r²SCAN + spin-orbit coupling gives InAsS (space group P21/m) (remark: The undoped crystal's own electrons and holes change the coefficient by 10 μV/K or more up to 10²⁰ per cm³ at 300 K, up to 10²⁰ at 600 K and up to 10²⁰ at 900 K, and the second set's often at heavier doping and lower temperature too. Those values, of which some even have their sign reversed, hang on the overlap, and on giving electrons and holes the same relaxation time. r2SCAN can close a real gap. HSE06 gives these bands no gap) a σ3/τ (undoped, 300 K) of 13 ×10¹⁸ per Ω m s, a σ3/τ (undoped, 600 K) of 16 ×10¹⁸ per Ω m s and a σ3/τ (undoped, 900 K) of 21 ×10¹⁸ per Ω m s.
DFT-r2SCAN gives BaMgCu5P2 (space group P4/mmm) (remark: doubtful) an electronic density of states near the Fermi level (within about 0.2 eV) of 0.222 states/eV per atom.
r²SCAN+rVV10 gives I4/mmm TaNi2(001) on I-42d CuPN2(101) a smallest cross-interface atomic separation of 1.99 Å and an interface dipole (ID) of 0.32 eV.
DFT-r2SCAN predicts that Al substituting for Ge in Co6SiGe2 (space group P-62m) (1 in 6) has an a of 6.623 Å, a unit-cell edge length c of 2.686 Å, a ⟨dNN⟩ (dopant site, 11-fold coordination) of 2.515 Å and a lattice volume change on a per-atom basis of -0.194 %.
r²SCAN+U gives CoSnF₆ (space group R-3) (300 K) a median phonon MFP for thermal transport of 17 nm, a median speed of heat-carrying phonons of 2.8 km/s and a median τ of heat-carrying phonons of 6.2 ps.
DFT-r2SCAN predicts that Li2PuSbS4 (space group P2/m) has a nearest-neighbour bond length d(Li–S) of 2.73 Å, a nearest-neighbour bond length d(Sb–S) of 2.76 Å and a nearest-neighbour bond length d(Pu–S) of 2.79 Å.
r²SCAN+rVV10 predicts that K₂B₂Se₇ (space group C2/c) has a F_vib(50 K) of 40 meV atom⁻¹, a F_vib(100 K) of 35 meV atom⁻¹, a F_vib(200 K) of 14 meV atom⁻¹, a F_vib(298 K) of -16 meV atom⁻¹, a F_vib(600 K) of -151 meV atom⁻¹ and a F_vib(1000 K) of -387 meV atom⁻¹.
PET-OMat-S (machine-learned potential) predicts that Ge₃Sn₄C₅ (space group P3m1) has a ΔEf of 0.81 eV atom⁻¹.
DFT-r2SCAN predicts that PtRhF₆ (space group P-1) has a frequency of the highest phonon mode of 583 1/cm, a mean vibrational frequency of 301 1/cm, a first-moment Debye temperature of 578 K, a max. phononic bandgap width of 7 1/cm, a ZPE of 56.1 meV atom⁻¹ and a constant-volume specific heat capacity at 298 K of 0.396 J g⁻¹ K⁻¹.
MEAM (force field) predicts that Mn2Ni3 (space group R-3m) (-3.6% biaxial strain in the (10-10) plane, other dimensions held) has a strain energy per atom of 38.95 meV atom⁻¹ and a mean in-plane stress (negative in compression) of -16.59 GPa.
r²SCAN shifted to the HSE06 gap gives CsNaPtH₆ (space group P312) a direct-transition absorption onset at α = 1 × 10⁴ cm⁻¹ of 5.38 eV, a calculated excess of the optical onset over the energy gap of 0.31 eV, a direct-transition absorption onset at α = 10 × 10⁴ cm⁻¹ of 5.48 eV, a direct-transition absorption coefficient α(589 nm) of 0.00 per μm and a theoretical maximum power conversion efficiency of a 0.5 μm thick solar cell from direct absorption of 0.0 %.
DFT-r2SCAN predicts that BaGaSnH (space group P3m1) (600 K) has a κ_lat (c axis) of 2.4 W/mK.
r²SCAN+rVV10 gives C24H24N10O8Zn (space group P-1) an energy above the convex hull of 366 meV atom⁻¹, an E_coh of 4.81 eV atom⁻¹ and a ρ_calc of 1.69 g/cc.
DFT-r2SCAN gives barium indium tantalate (space group Fm-3m) (600 K) a lattice thermal conductivity of 3.2 W/mK, an isotopically pure κph of 3.2 W/mK, a lattice contribution to the thermal conductivity with 100 nm grains of 2.8 W/mK, a lattice thermal diffusivity of 1.2 mm²/s, a CV per unit volume of 2.74 MJ/(m³ K) and a Cv-weighted anharmonic phonon linewidth as % of frequency of 5.2.
TM gives Ba₂PtCu (space group Amm2) an electronic density of states near the Fermi level (within about 0.2 eV) of 0.701 states/eV per atom and a ⟨vF⟩ of 3.963 10⁵ m/s.
DFT-r2SCAN predicts that Ca2ZnO3 (space group Cmcm) has a ΔEf of -2.58 eV atom⁻¹.